Simulation summary

monoclinic BiAlS3 in P21/c, at a temperature of 600 K
functional: r2SCAN+rVV10
κph ∥ a: 0.95 W/m·K
κph ∥ b: 1.3 W/m·K
lattice thermal conductivity along the c axis: 0.69 W/m·K

tetragonal MgGa2SnAs4 in I-42m, O substitutional on As (O(As)), growth conditions most conducive to defect formation
functional: r2SCAN+rVV10 with HSE06 band edges
E_f(q = +1, EF = E_VBM): 2.52 eV
E_f(q = 0, EF = E_VBM): 3.34 eV
E_f(q = -1, EF = E_VBM): 3.78 eV
E_f(q = -2, EF = E_VBM): 5.73 eV

tetragonal Li2ZnSiTe4 in I-4
functional: r2SCAN+rVV10
per-atom electron population of the occupied Zn(3d) states: 10
centroid of the occupied Zn 3d PDOS (E_VBM = 0): -6.59 eV
per-atom electron population of the occupied Si(3p) states: 2.5
per-atom electron population of the occupied Te(5s) states: 1.8
centroid of the occupied Te 5s PDOS (E_VBM = 0): -10.60 eV
per-atom electron population of the occupied Te(5p) states: 4.7

trigonal YNi3AuB in P-31m, Se substitutional on B (Se(B)), 1 out of 6
functional: SCAN+rVV10
DOS within ~0.4 eV of EF: 0.475 states/eV per atom

tetragonal Pr2O2Te in I4/mmm, (103) surface, O termination above Pr2Te, from the bulk band edges
functional: HSE06 hybrid DFT
remark: 4f levels left out
surface EA: 2.17 eV

tetragonal Be2SnGeP4 in I-4
functional: r2SCAN meta-GGA
static dielectric constant κ: 11.3

Ba2Cr4GeSe10 in P-1
functional: r2SCAN+rVV10
enthalpy of formation: -1.17 eV/atom

Sr2Cu3O5 in Immm
functional: r2SCAN meta-GGA
largest local spin moment inside an integration sphere: 0.52 μB

tetragonal ZrVSi in P4/nmm
functional: r2SCAN meta-GGA
remark: the magnetic order is undecided
site magnetic moment (max.): 0.33 μB
spontaneous magnetization: 0.00 T
unsigned degree of spin polarisation at EF: 0.00 %
ferromagnetic stabilization energy relative to the lowest competing magnetic order: 0.0 meV per magnetic atom

Ge5Te4Se in I4/mmm
functional: HSE06 with spin–orbit coupling
relaxation-time-normalized electrical conductivity of the undoped crystal parallel to the a axis at 300 K: 0.027 ×10¹⁸ per Ω m s
relaxation-time-normalized electrical conductivity of the undoped crystal parallel to the a axis at 600 K: 1.1 ×10¹⁸ per Ω m s
relaxation-time-normalized electrical conductivity of the undoped crystal parallel to the a axis at 900 K: 5.3 ×10¹⁸ per Ω m s
c-axis electrical conductivity per relaxation time σ/τ of the undoped material at 600 K: 0.82 ×10¹⁸ per Ω m s
c-axis electrical conductivity per relaxation time σ/τ of the undoped material at 900 K: 3.8 ×10¹⁸ per Ω m s

orthorhombic Ca2Pd2Ge in Fdd2
functional: r2SCAN meta-GGA
relative increase in electrical resistivity with temperature at 300 K: 0.35 % per K
77 K resistivity: 14 uOhm cm
electrical resistivity ρ at 300 K of a 8 nm wire oriented along the most favourable of the three axes: 84 uOhm cm
current-weighted average electron MFP ⟨ℓ⟩ at 300 K: 9.5 nm
Drude scattering time τ at 300 K: 20 fs
κe (Wiedemann–Franz, 300 K): 9.9 W/m·K

RbGeF3 in Pna21, (010) surface
functional: r2SCAN meta-GGA
surface ionization energy: 6.31 eV